Calculated properties

crystal  space group  functional  result
Zr2GeSiO8  I-4  CHGNet 0.3.0 (machine-learned potential)  cell volume 252.6 Å³; number of atoms in the cell 24
LiO₃RbTi  Cmcm  r2SCAN  cell volume 316.6 Å³; number of atoms in the cell 24
La₈Pb₅Sn  I4̄  PBEsol  cell volume (Z = 2) 926.1 Å³
Cu₂S₂Se₂SnZn  C2  SevenNet-l3i5 (machine-learned potential)  cell volume (16 atoms) 353.2 Å³
AlPS₂Se₂  P1  LDA  cell volume 136.2 Å³; number of atoms in the cell 6
LaSi₂  P4₂/mmc  r2SCAN  cell volume 261.8 Å³; number of formula units Z 4
Pt₂Ru  I4/mmm  r2SCAN  cell volume (6 atoms) 90.05 Å³
AlCGd  Cmcm  r2SCAN  cell volume 200.5 Å³; number of formula units Z 4; volume per atom 16.71 Å³
Mg3PtAl3Ge2  P-62m  PBEsol  cell volume (9 atoms) 157.0 Å³
Cl₆LiRbRh  C2  r2SCAN+rVV10  cell volume (36 atoms) 954.0 Å³; volume per atom 26.50 Å³
ordered Sc₀.₅In₀.₅N  R3m  TM  cell volume (hexagonal axes) 362.0 Å³; number of atoms in the cell 24; volume per atom 15.08 Å³
Ag₂CoY₃  Cmmm  r2SCAN  cell volume 539.5 Å³; number of formula units Z 4
GaInO₃  P6₁  r2SCAN  cell volume 475.8 Å³; number of formula units Z 6
CMo₂NTi₂  Imm2  r2SCAN  cell volume (Z = 2) 151.8 Å³
AuNa₃Po₂  R3̄c  r2SCAN+rVV10  cell volume (hexagonal axes, Z = 6) 1167 Å³; volume per atom 32.41 Å³
Cu2ZnGaTe4  I-4  SevenNet-l3i5 (machine-learned potential)  cell volume (Z = 2) 446.7 Å³
Ca₅O₂₄Re₆  C2  r2SCAN  cell volume (70 atoms) 950.6 Å³; volume per atom 13.58 Å³
Co₂Fe₈SiSn  I4/mmm  r2SCAN  cell volume 293.5 Å³; number of atoms in the cell 24
Ca₂La₂Ru  P4/mmm  r2SCAN  cell volume 178.7 Å³; number of formula units Z 1
GdIn₂O₆Y  Cm  PBE  cell volume (Z = 2) 294.9 Å³
ScGaAlN3  Imm2  LDA  cell volume 113.6 Å³; number of atoms in the cell 12
Ba₂CoNiTe₄  P4mm  SevenNet-l3i5 (machine-learned potential)  cell volume 235.9 Å³; number of atoms in the cell 8; volume per atom 29.48 Å³
PSi₅Zn  C2/m  r2SCAN+rVV10  cell volume 547.1 Å³; number of atoms in the cell 28; volume per atom 19.54 Å³
CoNi3Sn4  R3  PBE  cell volume (hexagonal axes, Z = 3) 391.5 Å³
MgCu2SnS4  I-42m  PBEsol  cell volume 323.7 Å³; number of formula units Z 2
Nb2C  P-3m1  PBEsol  cell volume 41.44 Å³; number of formula units Z 1; volume per atom 13.81 Å³
Ca2PdN2  I4/mmm  r2SCAN-L  cell volume 157.9 Å³; number of formula units Z 2
AsIn₇P₆  Imm2  PBE  cell volume 750.8 Å³; number of atoms in the cell 28; volume per atom 26.82 Å³
Ca₄Cu₃Ge  Pmm2  r2SCAN  cell volume 193.3 Å³; number of formula units Z 1
GaPt₂Ti₃  P4/mmm  HSEsol  cell volume (6 atoms) 89.24 Å³
Ba3MnN3  P63/m  r2SCAN+rVV10  cell volume 310.9 Å³; number of formula units Z 2
BGaLi₂Se₄  I4̄  optB86b-vdW  cell volume (Z = 2) 330.7 Å³; volume per atom 20.67 Å³